Fe2CuSrF8 [Cmmm] by DFT (PBEsol) => volume of the conventional unit cell 322.8 Å³, number of formula units Z 2
InGa5N6 [Pmm2] by r2SCAN meta-GGA => volume of the conventional unit cell (Z = 1) 144.8 Å³
Al4Pt4Ni4Ca [I4/mmm] by DFT (PBE) => volume of the conventional unit cell 377.8 Å³, number of formula units Z 2
Rb3EuB2O6 [Pnnm] by r2SCAN meta-GGA => volume of the conventional unit cell (24 atoms) 388.8 Å³